{"compound": "Y₆FeCu₃", "space_group": "P-6", "method": "GGA-PBE", "density of electronic states g(E) within roughly 0.4 eV on either side of the Fermi level [states/eV per atom]": 1.113, "near-E_F spin polarization [%]": -3.86, "highest spin magnetic moment among all atomic sites [μ_B]": 1.595}